Computed values

Formula, Space group, System, Functional, Result
IrZn8, "I4/mmm, No. 139", "(100) slab, 8.1 Å film", DFT (PBEsol), density of states within about 0.2 eV of the Fermi energy 0.320 states/eV per atom
Y2Pt3AlSi4, "P-4m2, No. 115", -, r2SCAN meta-GGA, "mean ε2 over 800–2500 nm (interband only, no Drude term) 25"